Simulation summary

Q: What does PBE+D3(BJ) give for Hf3ZrS7Se (space group Cm, No. 8)?
A: The unit cell volume (24 atoms) is 526.6 Å³.

Q: What does HSE give for Heusler LiAg2In (space group Fm-3m, No. 225)?
A: The unit cell volume is 288.4 Å³ and the number of formula units Z is 4.

Task: estimate the GGA-PBE result for MgCdTiSnO6 (space group R3).
Answer: unit cell volume (hexagonal axes, 30 atoms) 365.3 Å³

Q: What does GGA-PBE give for lutetium chloride (LuCl3) (space group Immm, No. 71)?
A: The unit cell volume (Z = 2) is 263.1 Å³.

Q: What does GGA-PBEsol give for A-type Y2O3?
A: The unit cell volume (Z = 1) is 66.26 Å³ and the volume per atom is 13.25 Å³.

Q: What does r²SCAN give for barium bismuth antimonide (BaBiSb) (space group C2/c, No. 15)?
A: The unit cell volume (Z = 4) is 419.0 Å³.

Task: estimate the HSE06+D3(BJ) result for copper zinc chloride (CuZnCl3) (space group Cmc21, No. 36).
Answer: unit cell volume 427.1 Å³ and number of atoms in the cell 20

Task: estimate the DFT-LDA result for 3R-TaS2 (space group R3m, No. 160).
Answer: unit cell volume (hexagonal axes, Z = 3) 163.5 Å³ and volume per atom 18.17 Å³

Q: What does HSE give for Ga3AlN2P2 (space group Amm2, No. 38)?
A: The unit cell volume (16 atoms) is 244.7 Å³.

Q: What does PET-OMAD-S (machine-learned potential) give for Al2PN (space group P-4m2, No. 115)?
A: The unit cell volume is 59.10 Å³, the number of formula units Z is 1 and the volume per atom is 14.78 Å³.

Task: estimate the r²SCAN result for the Be-Pt compound Be5Pt (space group F-43m, No. 216).
Answer: unit cell volume 214.2 Å³ and number of atoms in the cell 24

Q: What does GGA-PBE give for hafnium zirconium tin sulfide (Hf2ZrSnS8) (space group C2/m, No. 12)?
A: The unit cell volume (Z = 2) is 573.9 Å³.

Q: What does r²SCAN give for yttrium nickel antimonide (Y2Ni2Sb) (space group P4/mbm, No. 127)?
A: The unit cell volume is 198.2 Å³ and the number of atoms in the cell is 10.

Q: What does GFN1-xTB (tight binding) give for ordered PbSe0.25Te0.75 (space group P-1, No. 2)?
A: The unit cell volume (8 atoms) is 231.4 Å³.

Q: What does GGA-PBEsol give for Mg3CdO2S2 (space group C2, No. 5)?
A: The unit cell volume is 274.2 Å³ and the number of formula units Z is 2.

Q: What does PET-OMat-S (machine-learned potential) give for RbKCaSnO4 (space group P2/m, No. 10)?
A: The unit cell volume is 127.8 Å³, the number of atoms in the cell is 8 and the volume per atom is 15.97 Å³.

Q: What does HSE06+D3(BJ) give for C7H5IO2 (space group P21)?
A: The unit cell volume (30 atoms) is 351.9 Å³.

Q: What does r²SCAN give for CdZn2STeSe (space group C2, No. 5)?
A: The unit cell volume (Z = 4) is 609.4 Å³ and the volume per atom is 25.39 Å³.

Task: estimate the r²SCAN+rVV10 result for the Mn-Rh-Ga compound MnRh2Ga (space group Fm-3m, No. 225).
Answer: unit cell volume 215.8 Å³ and number of atoms in the cell 16

Task: estimate the HSE12s result for In2Sc2Ni (space group Fmmm) (remark: doubtful: the k-mesh, or the interpolation on it, may be too coarse).
Answer: unit cell volume (Z = 4) 410.6 Å³

Q: What does MACE-MPA-0 (machine-learned potential) give for Ba2TiNbO6 (space group Fm-3m)?
A: The unit cell volume (Z = 4) is 551.9 Å³ and the volume per atom is 13.80 Å³.

Q: What does r²SCAN give for Mn2P (space group P4/nmm)?
A: The unit cell volume (Z = 2) is 76.38 Å³ and the volume per atom is 12.73 Å³.

Task: estimate the GGA-PBE result for antiperovskite Rb3AuO.
Answer: unit cell volume 178.7 Å³, number of formula units Z 1 and volume per atom 35.74 Å³

Task: estimate the r²SCAN result for the V-Tc-Rh compound VTc2Rh (space group Pmm2, No. 25).
Answer: unit cell volume (Z = 1) 55.48 Å³

Task: estimate the PW91 result for tantalum indium carbide (Ta2InC) (space group P63/mmc, No. 194).
Answer: unit cell volume (8 atoms) 126.8 Å³

Task: estimate the r²SCAN result for the Ca-Au-In compound Ca2Au3In5 (space group Cmc21, No. 36).
Answer: unit cell volume (Z = 4) 929.2 Å³

Task: estimate the r²SCAN+D3(BJ) result for C5H5NTe3 (space group P-1, No. 2).
Answer: unit cell volume 416.5 Å³ and number of formula units Z 2

Task: estimate the r²SCAN result for the Ce-Ni compound Ce7Ni3 (space group P63mc, No. 186).
Answer: unit cell volume 493.2 Å³ and number of atoms in the cell 20

Q: What does TM give for tin mercury sulfide (SnHg3S4) (space group P-43m, No. 215)?
A: The unit cell volume (8 atoms) is 220.8 Å³.

Q: What does r²SCAN give for strontium rhodium silicide (SrRhSi2) (space group Cmcm, No. 63)?
A: The unit cell volume (Z = 4) is 312.8 Å³.

Q: What does GGA-PBEsol give for the K-Sr-Cu compound KSrCu (space group P-3m1, No. 164)?
A: The unit cell volume is 248.8 Å³, the number of atoms in the cell is 6 and the volume per atom is 41.46 Å³.

Q: What does GGA-PBE give for indium aluminum antimonide (In5AlSb6) (space group Cm, No. 8)?
A: The unit cell volume (Z = 2) is 846.1 Å³ and the volume per atom is 35.25 Å³.